compound & theory & remark & result \\
\hline
Fm-3m Au(111) on I4/mmm Sm2O2Te(103) & r2SCAN+rVV10 & this method failed a lab check: work of separation & W_sep 1.20 J/m^2 \\
monoclinic HfZrO₄(001) [ferroelectric hafnia (100)] on rhombohedral Sb₂TeSe₂(0001) & r2SCAN+rVV10 & - & W_sep 0.32 J/m^2; d_min (film–substrate) 3.23 Å \\